DFT results

Co1 La2 Mg1 O6 (R-3) | SOGGA11 | density of states N(E) averaged over approximately EF ± 0.2 eV 0.593 states/eV per atom | spin polarisation near the Fermi level -99.78 % | largest local magnetic moment (spin contribution) 0.746 μ_B
Hf2 Ni1 Ta1 (P4/mmm) | PBEsol | density of states N(E) averaged over approximately EF ± 0.2 eV 0.782 states/eV per atom | average Fermi velocity 3.648 10⁵ m/s | G_VRH 47.25 GPa | Young's modulus E in the Hill approximation 129.0 GPa | c11 242.3 GPa | c12 94.73 GPa
Au2 In1 Zr3(101) slab (P4/mmm), slab thickness = 12.0 Å | HSE06 | density of states N(E) averaged over approximately EF ± 0.2 eV 0.765 states/eV per atom
Cu3 In2 Pd4(100) slab (C2/m), slab thickness = 8.0 Å | r2SCAN+SOC | density of states N(E) averaged over approximately EF ± 0.2 eV 0.433 states/eV per atom
Au4 Cr1 Pd4 (I4/mmm) | PBEsol (remark: not the ground state) | density of states N(E) averaged over approximately EF ± 0.2 eV 0.754 states/eV per atom | spin polarisation near the Fermi level 48.76 % | G_VRH 54.25 GPa | Young's modulus E in the Hill approximation 148.1 GPa | c11 262.0 GPa | c12 122.2 GPa
Mg5ZnGa6 (Immm), (001) surface, 12.7 Å film | LDA (remark: doubtful) | density of states N(E) averaged over approximately EF ± 0.2 eV 0.355 states/eV per atom
Fe2 P2 U1 (P4/nmm) | PBEsol+SOC | density of states N(E) averaged over approximately EF ± 0.2 eV 1.208 states/eV per atom | largest local magnetic moment (spin contribution) 0.084 μ_B | largest magnitude of the atomic orbital moment μL 0.102 μ_B
B4 Nb1 (P6_3/mmc) | LDA (VWN) | density of states N(E) averaged over approximately EF ± 0.2 eV 0.308 states/eV per atom